DFT results

Mg<sub>3</sub>ZnGa<sub>2</sub> (Cmmm) / r²SCAN / imaginary dielectric function ε<sub>2</sub> (interband only) at 0.5 eV: 62 / imaginary dielectric function ε<sub>2</sub> (interband only) at 0.75 eV: 30 / imaginary dielectric function ε<sub>2</sub> (interband only) at 1 eV: 22 / imaginary dielectric function ε<sub>2</sub> (interband only) at 1.25 eV: 31 / imaginary dielectric function ε<sub>2</sub> (interband only) at 1.5 eV: 20 / imaginary dielectric function ε<sub>2</sub> (interband only) at 2 eV: 15
AuHf<sub>4</sub>N<sub>2</sub>S (P-6m2) / r²SCAN / imaginary dielectric function ε<sub>2</sub> (interband only) at 0.5 eV: 34 / imaginary dielectric function ε<sub>2</sub> (interband only) at 0.75 eV: 41 / imaginary dielectric function ε<sub>2</sub> (interband only) at 1 eV: 47 / imaginary dielectric function ε<sub>2</sub> (interband only) at 1.25 eV: 46 / imaginary dielectric function ε<sub>2</sub> (interband only) at 1.5 eV: 35 / imaginary dielectric function ε<sub>2</sub> (interband only) at 2 eV: 19
Ti<sub>3</sub>Au<sub>2</sub>In<sub>3</sub> (P-62m) / r²SCAN / imaginary dielectric function ε<sub>2</sub> (interband only) at 0.5 eV: 55 / imaginary dielectric function ε<sub>2</sub> (interband only) at 0.75 eV: 49 / imaginary dielectric function ε<sub>2</sub> (interband only) at 1 eV: 41 / imaginary dielectric function ε<sub>2</sub> (interband only) at 1.25 eV: 34 / imaginary dielectric function ε<sub>2</sub> (interband only) at 1.5 eV: 29 / imaginary dielectric function ε<sub>2</sub> (interband only) at 2 eV: 21
MoPdPt (Pmmm) / r²SCAN / imaginary dielectric function ε<sub>2</sub> (interband only) at 0.5 eV: 60 / imaginary dielectric function ε<sub>2</sub> (interband only) at 0.75 eV: 45 / imaginary dielectric function ε<sub>2</sub> (interband only) at 1 eV: 54 / imaginary dielectric function ε<sub>2</sub> (interband only) at 1.25 eV: 42 / imaginary dielectric function ε<sub>2</sub> (interband only) at 1.5 eV: 34 / imaginary dielectric function ε<sub>2</sub> (interband only) at 2 eV: 34
W3CrB3 (Cmcm) / r²SCAN / imaginary dielectric function ε<sub>2</sub> (interband only) at 3 eV: 15 / imaginary dielectric function ε<sub>2</sub> (interband only) at 5 eV: 14
CaRu<sub>2</sub>Si<sub>2</sub> (Fddd) / r²SCAN / imaginary dielectric function ε<sub>2</sub> (interband only) at 3 eV: 12 / imaginary dielectric function ε<sub>2</sub> (interband only) at 5 eV: 6.1
V-phase Ti<sub>4</sub>Ni<sub>4</sub>Si<sub>7</sub> / r²SCAN / imaginary dielectric function ε<sub>2</sub> (interband only) at 0.5 eV: 62 / imaginary dielectric function ε<sub>2</sub> (interband only) at 0.75 eV: 45 / imaginary dielectric function ε<sub>2</sub> (interband only) at 1 eV: 32 / imaginary dielectric function ε<sub>2</sub> (interband only) at 1.25 eV: 27 / imaginary dielectric function ε<sub>2</sub> (interband only) at 1.5 eV: 24 / imaginary dielectric function ε<sub>2</sub> (interband only) at 2 eV: 20
Ti<sub>6</sub>Sb<sub>2</sub>S (P-62m) / r²SCAN / imaginary dielectric function ε<sub>2</sub> (interband only) at 0.5 eV: 65 / imaginary dielectric function ε<sub>2</sub> (interband only) at 0.75 eV: 41 / imaginary dielectric function ε<sub>2</sub> (interband only) at 1 eV: 33 / imaginary dielectric function ε<sub>2</sub> (interband only) at 1.25 eV: 36 / imaginary dielectric function ε<sub>2</sub> (interband only) at 1.5 eV: 39 / imaginary dielectric function ε<sub>2</sub> (interband only) at 2 eV: 20
TiWIr6 (P4/mmm) / r²SCAN / imaginary dielectric function ε<sub>2</sub> (interband only) at 3 eV: 39 / imaginary dielectric function ε<sub>2</sub> (interband only) at 5 eV: 11
Zr3SnC (Cmcm) / r²SCAN / imaginary dielectric function ε<sub>2</sub> (interband only) at 3 eV: 13 / imaginary dielectric function ε<sub>2</sub> (interband only) at 5 eV: 9.2
Hg<sub>2</sub>Tl<sub>7</sub> (P-3m1) / r²SCAN / imaginary dielectric function ε<sub>2</sub> (interband only) at 3 eV: 8.1 / imaginary dielectric function ε<sub>2</sub> (interband only) at 5 eV: 3.0
NiRu<sub>2</sub>B<sub>2</sub> (P4/mbm) / r²SCAN / imaginary dielectric function ε<sub>2</sub> (interband only) at 3 eV: 13 / imaginary dielectric function ε<sub>2</sub> (interband only) at 5 eV: 9.7